Calculated properties

Q: What does DFT (r2SCAN) give for HfZrCSe (P-6m2)?
A: The imaginary part of the dielectric constant due to interband transitions at 0.5 eV is 38, the imaginary part of the dielectric constant due to interband transitions at 0.75 eV is 32, the imaginary part of the dielectric constant due to interband transitions at 1 eV is 32, the imaginary part of the dielectric constant due to interband transitions at 1.25 eV is 28, the imaginary part of the dielectric constant due to interband transitions at 1.5 eV is 23 and the imaginary part of the dielectric constant due to interband transitions at 2 eV is 12.

Q: What does DFT (r2SCAN) give for Cu2Ca3Si4 (C2/m, monoclinic)?
A: The imaginary part of the dielectric constant due to interband transitions at 3 eV is 10 and the imaginary part of the dielectric constant due to interband transitions at 5 eV is 6.9.

Task: estimate the DFT (r2SCAN) result for PtTi6As2 (P-62m, hexagonal).
Answer: imaginary part of the dielectric constant due to interband transitions at 0.5 eV 53, imaginary part of the dielectric constant due to interband transitions at 0.75 eV 45, imaginary part of the dielectric constant due to interband transitions at 1 eV 32, imaginary part of the dielectric constant due to interband transitions at 1.25 eV 40, imaginary part of the dielectric constant due to interband transitions at 1.5 eV 37 and imaginary part of the dielectric constant due to interband transitions at 2 eV 23

Task: estimate the r2SCAN+rVV10 result for CaGa2Bi2 (R-3m).
Answer: imaginary part of the dielectric constant due to interband transitions at 3 eV 21 and imaginary part of the dielectric constant due to interband transitions at 5 eV 7.0

Q: What does DFT (r2SCAN) give for Zn8AuRh2 (C2/m, monoclinic)?
A: The imaginary part of the dielectric constant due to interband transitions at 0.5 eV is 58, the imaginary part of the dielectric constant due to interband transitions at 0.75 eV is 50, the imaginary part of the dielectric constant due to interband transitions at 1 eV is 45, the imaginary part of the dielectric constant due to interband transitions at 1.25 eV is 31, the imaginary part of the dielectric constant due to interband transitions at 1.5 eV is 22 and the imaginary part of the dielectric constant due to interband transitions at 2 eV is 17.

Q: What does DFT (r2SCAN) give for ordered TaW0.5Mo1.5 (Cmmm, orthorhombic)?
A: The imaginary part of the dielectric constant due to interband transitions at 3 eV is 21 and the imaginary part of the dielectric constant due to interband transitions at 5 eV is 19.

Q: What does DFT (r2SCAN) give for SrRu2Ga3 (Cmcm)?
A: The imaginary part of the dielectric constant due to interband transitions at 0.5 eV is 71, the imaginary part of the dielectric constant due to interband transitions at 0.75 eV is 50, the imaginary part of the dielectric constant due to interband transitions at 1 eV is 34, the imaginary part of the dielectric constant due to interband transitions at 1.25 eV is 25, the imaginary part of the dielectric constant due to interband transitions at 1.5 eV is 19 and the imaginary part of the dielectric constant due to interband transitions at 2 eV is 10.

Task: estimate the DFT (r2SCAN) result for Ga4RuSr (Pmma, orthorhombic).
Answer: imaginary part of the dielectric constant due to interband transitions at 0.5 eV 31, imaginary part of the dielectric constant due to interband transitions at 0.75 eV 25, imaginary part of the dielectric constant due to interband transitions at 1 eV 18, imaginary part of the dielectric constant due to interband transitions at 1.25 eV 18, imaginary part of the dielectric constant due to interband transitions at 1.5 eV 17 and imaginary part of the dielectric constant due to interband transitions at 2 eV 20

Task: estimate the DFT (r2SCAN) result for AlZnCa2 (P4/mmm, tetragonal).
Answer: imaginary part of the dielectric constant due to interband transitions at 3 eV 7.7 and imaginary part of the dielectric constant due to interband transitions at 5 eV 4.4

Q: What does DFT (r2SCAN) give for Bi2AuPd2 (P4/mbm, tetragonal)?
A: The imaginary part of the dielectric constant due to interband transitions at 3 eV is 16 and the imaginary part of the dielectric constant due to interband transitions at 5 eV is 6.8.

Task: estimate the DFT (r2SCAN) result for In2CdAg2 (C2/m, monoclinic).
Answer: imaginary part of the dielectric constant due to interband transitions at 3 eV 7.1 and imaginary part of the dielectric constant due to interband transitions at 5 eV 2.1

Q: What does r2SCAN+rVV10 give for In5Sn2Bi5 (C2/m)?
A: The imaginary part of the dielectric constant due to interband transitions at 3 eV is 11 and the imaginary part of the dielectric constant due to interband transitions at 5 eV is 2.5.

Q: What does DFT (r2SCAN) give for AlGaY4O (Cmcm, orthorhombic)?
A: The imaginary part of the dielectric constant due to interband transitions at 0.5 eV is 25, the imaginary part of the dielectric constant due to interband transitions at 0.75 eV is 37, the imaginary part of the dielectric constant due to interband transitions at 1 eV is 36, the imaginary part of the dielectric constant due to interband transitions at 1.25 eV is 34, the imaginary part of the dielectric constant due to interband transitions at 1.5 eV is 22 and the imaginary part of the dielectric constant due to interband transitions at 2 eV is 15.

Q: What does DFT (r2SCAN) give for MoCr3Ga2C2 (P3m1)?
A: The imaginary part of the dielectric constant due to interband transitions at 3 eV is 15 and the imaginary part of the dielectric constant due to interband transitions at 5 eV is 14.

Q: What does DFT (r2SCAN) give for Ba4CaSb3O12 (Im-3m)?
A: The imaginary part of the dielectric constant due to interband transitions at 3 eV is 0.00 and the imaginary part of the dielectric constant due to interband transitions at 5 eV is 1.6.

Q: What does DFT (r2SCAN) give for Al3Ni4La2 (Cmce, orthorhombic)?
A: The imaginary part of the dielectric constant due to interband transitions at 0.5 eV is 78, the imaginary part of the dielectric constant due to interband transitions at 0.75 eV is 56, the imaginary part of the dielectric constant due to interband transitions at 1 eV is 38, the imaginary part of the dielectric constant due to interband transitions at 1.25 eV is 24, the imaginary part of the dielectric constant due to interband transitions at 1.5 eV is 24 and the imaginary part of the dielectric constant due to interband transitions at 2 eV is 22.

Task: estimate the DFT (r2SCAN) result for SnRh2Mg4Si (P-6m2, hexagonal).
Answer: imaginary part of the dielectric constant due to interband transitions at 3 eV 8.8 and imaginary part of the dielectric constant due to interband transitions at 5 eV 7.5

Q: What does DFT (r2SCAN) give for SnIn3Au4Ba2 (P-4m2, tetragonal)?
A: The imaginary part of the dielectric constant due to interband transitions at 3 eV is 6.0 and the imaginary part of the dielectric constant due to interband transitions at 5 eV is 6.0.

Q: What does r2SCAN+rVV10 give for Rb2PdI6 (Fm-3m)?
A: The imaginary part of the dielectric constant due to interband transitions at 0.5 eV is 0.10, the imaginary part of the dielectric constant due to interband transitions at 0.75 eV is 3.5, the imaginary part of the dielectric constant due to interband transitions at 1 eV is 6.0, the imaginary part of the dielectric constant due to interband transitions at 1.25 eV is 13, the imaginary part of the dielectric constant due to interband transitions at 1.5 eV is 12 and the imaginary part of the dielectric constant due to interband transitions at 2 eV is 2.4.

Q: What does DFT (r2SCAN) give for Ga5ZnIr6 (Cmmm, orthorhombic)?
A: The imaginary part of the dielectric constant due to interband transitions at 3 eV is 13 and the imaginary part of the dielectric constant due to interband transitions at 5 eV is 6.8.

Task: estimate the DFT (r2SCAN) result for ordered Hf0.25Ti0.75Mn (P4/mmm, tetragonal).
Answer: imaginary part of the dielectric constant due to interband transitions at 0.5 eV 48, imaginary part of the dielectric constant due to interband transitions at 0.75 eV 30, imaginary part of the dielectric constant due to interband transitions at 1 eV 18, imaginary part of the dielectric constant due to interband transitions at 1.25 eV 10, imaginary part of the dielectric constant due to interband transitions at 1.5 eV 8.3 and imaginary part of the dielectric constant due to interband transitions at 2 eV 9.9

Task: estimate the DFT (r2SCAN) result for InPt2Hf2 (P4/mbm, tetragonal).
Answer: imaginary part of the dielectric constant due to interband transitions at 3 eV 16 and imaginary part of the dielectric constant due to interband transitions at 5 eV 10

Q: What does DFT (r2SCAN) give for Pd6Ba5 (Cmmm, orthorhombic)?
A: The imaginary part of the dielectric constant due to interband transitions at 3 eV is 12 and the imaginary part of the dielectric constant due to interband transitions at 5 eV is 4.2.

Task: estimate the DFT (r2SCAN) result for CuHf3 (P4/mmm, tetragonal).
Answer: imaginary part of the dielectric constant due to interband transitions at 3 eV 12 and imaginary part of the dielectric constant due to interband transitions at 5 eV 8.5